## VMoRhIr (space group Pmmm)
r²SCAN results
ρλ along the worst axis: 6.53 ×10⁻¹⁶ Ω m²

## Y5IrSe4 (space group I4/mmm)
r²SCAN results
ρλ along the worst axis: 104 ×10⁻¹⁶ Ω m²

## Zn2Ga4Al3 (space group P3m1)
r²SCAN results
ρλ along the worst axis: 7.10 ×10⁻¹⁶ Ω m²

## Y2Sc6Zr (space group P6/mmm)
r²SCAN results
ρλ along the worst axis: 50.6 ×10⁻¹⁶ Ω m²